The (001) face of ordered CuAlTe1.5Se0.5 (No. 5) (outermost layer Te, subsurface Al, from the bulk band edges) was studied in HSE06, where its surface ionisation energy equals 5.5 eV.
Within r²SCAN, YPdAl (Pnma) is found to have a phonon energy at 50% accumulation of the 77 K electrical resistivity of 12 meV.
A randomly mixed alloy of La0.25Sc0.75Pd3 (No. 221) was studied in r²SCAN, where its mixing enthalpy ΔH_mix equals 7.4 meV per atom, its symmetric Margules parameter W equals 0.159 eV per shared site, its density equals 9.81 g/cm3 and its deviation from Vegard's law, (V − V_Vegard)/V_Vegard equals 0.2 %.
In2Pt8P (No. 123) was studied in r²SCAN, where its bulk modulus B_0 equals 223 GPa.
Within HSE06, SnIn2SrO6 (No. 148) (under biaxial strain of +1% in the (0001) plane, other dimensions fixed) is found to have an electron band mass of 0.34 m_e.
IrFe2Ba3O9 (No. 186) was studied in r2SCAN+U, where its G-modulus equals 61.7 GPa, its Young's modulus (Y) equals 159 GPa, its transverse contraction ratio equals 0.29, its density equals 7.03 g/cm3, its bulk modulus −V(∂P/∂V) equals 126 GPa and its elastic anisotropy index Aᵁ equals 0.28.
Within r²SCAN, Al4Ga4Ba3 (No. 71) is found to have a Ga–Al nearest-neighbor distance of 2.57 Å and a Ba–Al nearest-neighbor distance of 3.48 Å.
CeRbTeCl2 (No. 63) was studied in HSE06, where its calculated direct band gap equals 1.93 eV.
Within r2SCAN with HSE06 band edges, Nb vacancy in R-Nb2O5 (C2/m) is found to have a (-/0) charge transition level above the VBM of 1.54 eV, a (-/0) charge transition level below the CBM of 2.18 eV, a (2-/-) charge transition level above the VBM of 2.39 eV and a (2-/-) charge transition level below the CBM of 1.33 eV.
RuMg2Y3 (No. 65) was studied in r²SCAN, where its atomic volume equals 25 Å^3/atom.
Within r2SCAN+rVV10 with HSE06 band edges, molybdenum replacing tantalum (Mo_{Ta}) in TaI2Cl3 (No. 2) (Δμ from equilibrium with the host's decomposition products) is found to have a midgap formation energy of 1.96 eV.
Within r2SCAN+rVV10, C20H14MnO10 (No. 2) is found to have a main component V_zz of the EFG tensor at Mn of 4.96 ×10²¹ V/m², an EFG asymmetry parameter η at the Mn site of 0.72, a magnitude of the Mn quadrupole coupling constant of 39.6 MHz and a max. NQR freq. (Mn) of 11.0 MHz.
Within r²SCAN, Ba2SiO2S2 (No. 11) is found to have a single-crystal elastic constant C11 of 76.6 GPa, a single-crystal elastic constant C12 of 32.2 GPa, a single-crystal elastic constant C13 of 23.6 GPa, a single-crystal elastic constant C22 of 103 GPa, a single-crystal elastic constant C23 of 24.8 GPa and a single-crystal elastic constant C33 of 68.4 GPa.
The (110) face of AlNi2Mg (No. 123) (6.1 Å thin film) was studied in r²SCAN, where its surface formation energy equals 1.6 J/m^2.
ordered TlSe0.5S0.5 (No. 69) was studied in r2SCAN+rVV10 shifted to the HSE06 gap, where its refractive index extrapolated to infinite wavelength equals 3.12, its high-frequency dielectric constant equals 9.71, its index of refraction n for 589 nm light equals 3.77, its birefringence in the long-wavelength limit equals 0.200, its birefringence Δn at 589 nm equals 0.357 and its E_onset (direct absorption, α = 1/μm) equals 1.62 eV.
Within r²SCAN, half-Heusler BiRhTi is found to have a ratio of bulk modulus to shear modulus of 3.00, a longitudinal wave velocity of 4.48 km/s, a speed of sound (transverse waves) of 2.15 km/s, an average acoustic velocity of 2.42 km/s, a Θ_D of 265 K and an amorphous limit of the lattice thermal conductivity of 0.66 W/(m K).
Within r2SCAN+rVV10 with HSE06 band edges, S on N's site in C28H16Cu2FeN12 (P-1) (site 2i at 0.2 0.79 0.02) is found to have a zero-phonon line energy E_ZPL for capture of an electron by the defect with charge +1 of 1.76 eV, a relaxation energy for electron capture in charge state +1 of 0.26 eV, a mean phonon energy E_ph for capture of an electron by the +1 charge state of 44 meV, a classical barrier height E_b for radiationless electron capture at defect charge +1 of 2.16 eV, a PL band maximum ħω_max for radiative capture of a CBM electron in charge state +1 of 1.50 eV and an emission bandwidth at 300 K for electron capture by a center of charge +1 of 0.30 eV.
Within PET-OMat-S (machine-learned potential), SnHgAgCuSe4 (No. 82) is found to have a formation energy from the elements of -0.3 eV/atom.
Within r²SCAN, the Ir2Si/Si(111) contact, with S segregation is found to have an areal energy density of the interface of -0.20 J/m^2.
Holes in monoclinic sodium metathioantimonite (No. 15) was studied in HSE06 + SOC, where its Seebeck coefficient α for a doping density of 1e+18/cm³ at 900 K equals 544 μV K⁻¹, its Seebeck coefficient α for a doping density of 1e+19/cm³ at 900 K equals 348 μV K⁻¹, its Seebeck coefficient α for a doping density of 1e+20/cm³ at 900 K equals 172 μV K⁻¹ and its Seebeck coefficient α for a doping density of 1e+21/cm³ at 900 K equals 83 μV K⁻¹.
orthorhombic calcium dichloride (No. 58) was studied in r2SCAN+rVV10, where its mean onsite force constant of the calcium atoms equals 95 N/m and its mean onsite force constant of the chlorine atoms equals 57 N/m.
Li2BaCrO4 (I-42m) (spins up-down-up-down) was studied in HSE06, where its largest local magnetic moment (spin contribution) equals 1.865 μ_B and its energy relative to the ferromagnetically initialized state equals -0.442 meV per Cr atom.
IrRhNbMg (No. 216) was studied in r²SCAN (remark: elastically unstable), where its single-crystal elastic constant C11 equals 144 GPa, its single-crystal elastic constant C12 equals 239 GPa and its single-crystal elastic constant C44 equals 91.5 GPa.
Within r²SCAN, neutral oxygen in an interstitial position (O_{i}) in Ni14MnAs (No. 123) (32-atom host supercell, chemical potentials taken from the elemental phases) is found to have a ΔE_f of 0.6 eV.
Pt6CaB2 (No. 191) was studied in r²SCAN, where its formation energy from the elements equals -0.6 eV/atom.
Within PET-OMAD-S (machine-learned potential), Sc2MoGa5 (I4mm) is found to have a bulk modulus B_0 of 107 GPa.
Within r²SCAN, AlMg3Sr4 (No. 123) is found to have an absorption cross section per unit volume of a small sphere in water from 400 to 700 nm of 34 μm²/μm³ and an absorption cross section per unit volume of a small sphere in water from 700 to 1350 nm of 8.8 μm²/μm³.
Within r2SCAN+rVV10, amorphous Ti48Zr29Si23 oxide (remark: a learned potential made the glass; this method failed its lab check; its conductivities tend to be low) is found to have a thermal conductivity at 300 K from Allen-Feldman theory of 0.941 W/(m K) and a thermal diffusivity α at 300 K of 0.408 mm²/s.
Within r²SCAN, the calcium–beryllium complex (Ca_{Ga}–Be_{Ga}) in β-gallia is found to have an E_bind for Be_{Ga}^0 + Ca_{Ga}^0 -> (Be_{Ga}-Ca_{Ga})^0 (energy cost of separating the pair) of 0.69 eV, an E_bind for Be_{Ga}^0 + Ca_{Ga}^- -> (Be_{Ga}-Ca_{Ga})^- (energy cost of separating the pair) of 0.43 eV and an E_bind for Be_{Ga}^- + Ca_{Ga}^- -> (Be_{Ga}-Ca_{Ga})^2- (energy cost of separating the pair) of -0.24 eV.
Within r2SCAN+rVV10, RbS2 (No. 122) is found to have an average Bader charge of Rb of 0.82 e and an average Bader charge of S of -0.41 e.
SnCs2Se2S (No. 12) was studied in r2SCAN + SOC, where its spin-splitting energy ΔE (VB) equals 0.00 meV, its α (VB spin splitting) equals 0.00 eV Å, its conduction-band spin splitting equals 0.00 meV and its conduction-band spin-splitting coefficient α equals 0.00 eV Å.
Within Meep, on PBEsol with the gap of HSE06, ordered ZnZr0.5Ti0.5N2 (No. 156) (gap: HSE06, wavelength: 248, period: 100, width: 30, height: 150) is found to have a polarization extinction ratio (PER) of the wire grid at 248 nm of 44.6 dB and a TM transmittance of the wire-grid polarizer at 248 nm of 41 %.